[PET-MAD-S 1.6+D3(BJ) (machine-learned potential)] Ga5P2As3 (Cm): volume of the unit cell = 427.9 Å³, number of formula units Z = 2
[r2SCAN] Co18Ge17B (Cm, no. 8): unit cell volume = 954.7 Å³, number of formula units Z = 2
[r2SCAN+rVV10] V14SiCH3Se28 (P3, no. 143): volume of the unit cell = 1056 Å³, number of atoms in the cell = 47, volume per atom = 22.46 Å³
[SevenNet-0 (machine-learned potential)] magnesium niobate (P42/mnm, no. 136): cell volume V (18 atoms) = 214.3 Å³